- Cu8GaGe2 (Immm): r²SCAN Fermi-level DOS projected onto Cu 3d orbitals (per eV per Cu atom) 0.11, Fermi-level DOS projected onto Ga 4s orbitals (per eV per Ga atom) 0.11, Fermi-level DOS projected onto Ga 4p orbitals (per eV per Ga atom) 0.37, Fermi-level DOS projected onto Ge 4s orbitals (per eV per Ge atom) 0.054, Fermi-level DOS projected onto Ge 4p orbitals (per eV per Ge atom) 0.47
- Ag2SnTe3 (Imm2): r²SCAN+rVV10 Fermi-level DOS projected onto Ag 4d orbitals (per eV per Ag atom) 0.037, Fermi-level DOS projected onto Sn 5s orbitals (per eV per Sn atom) 0.034, Fermi-level DOS projected onto Sn 5p orbitals (per eV per Sn atom) 0.035, Fermi-level DOS projected onto Te 5s orbitals (per eV per Te atom) 0.004, Fermi-level DOS projected onto Te 5p orbitals (per eV per Te atom) 0.12
- SrY2Se3 (Immm, orthorhombic): r²SCAN+rVV10 Fermi-level DOS projected onto Sr 4d orbitals (per eV per Sr atom) 0.31, Fermi-level DOS projected onto Y 4d orbitals (per eV per Y atom) 0.81, Fermi-level DOS projected onto Se 4p orbitals (per eV per Se atom) 0.064
- Ta2FeB2 (Cmmm): r²SCAN Fermi-level DOS projected onto Ta 5d orbitals (per eV per Ta atom) 0.22, Fermi-level DOS projected onto Fe 3d orbitals (per eV per Fe atom) 0.43, Fermi-level DOS projected onto B 2p orbitals (per eV per B atom) 0.042
- Yb3Ir4Ge13 (Pm-3n, cubic): r²SCAN Fermi-level DOS projected onto Yb 5d orbitals (per eV per Yb atom) 0.24, Fermi-level DOS projected onto Yb 4f orbitals (per eV per Yb atom) 1.39, Fermi-level DOS projected onto Ir 5d orbitals (per eV per Ir atom) 0.27, Fermi-level DOS projected onto Ge 4s orbitals (per eV per Ge atom) 0.055, Fermi-level DOS projected onto Ge 4p orbitals (per eV per Ge atom) 0.32
- Cs2BaTlSb2 (Pmc21): r²SCAN+rVV10 Fermi-level DOS projected onto Ba 5d orbitals (per eV per Ba atom) 0.12, Fermi-level DOS projected onto Tl 6s orbitals (per eV per Tl atom) 0.23, Fermi-level DOS projected onto Tl 6p orbitals (per eV per Tl atom) 0.12, Fermi-level DOS projected onto Sb 5s orbitals (per eV per Sb atom) 0.019, Fermi-level DOS projected onto Sb 5p orbitals (per eV per Sb atom) 0.32
- Co2RhIr2 (Cmmm, orthorhombic): r²SCAN Fermi-level DOS projected onto Co 3d orbitals (per eV per Co atom) 0.78, Fermi-level DOS projected onto Rh 4d orbitals (per eV per Rh atom) 1.36, Fermi-level DOS projected onto Ir 5d orbitals (per eV per Ir atom) 0.90
- ZrMoC2 (R-3m, rhombohedral): r²SCAN Fermi-level DOS projected onto Zr 4d orbitals (per eV per Zr atom) 0.19, Fermi-level DOS projected onto Mo 4d orbitals (per eV per Mo atom) 0.63, Fermi-level DOS projected onto C 2p orbitals (per eV per C atom) 0.19
- TiMnRh4Zn2 (P4/mmm, tetragonal): r²SCAN Fermi-level DOS projected onto Ti 3d orbitals (per eV per Ti atom) 0.31, Fermi-level DOS projected onto Mn 3d orbitals (per eV per Mn atom) 0.40, Fermi-level DOS projected onto Rh 4d orbitals (per eV per Rh atom) 0.59, Fermi-level DOS projected onto Zn 3d orbitals (per eV per Zn atom) 0.010
- ScMg3Cu8 (P3m1, trigonal): r²SCAN Fermi-level DOS projected onto Sc 3d orbitals (per eV per Sc atom) 1.47, Fermi-level DOS projected onto Cu 3d orbitals (per eV per Cu atom) 0.13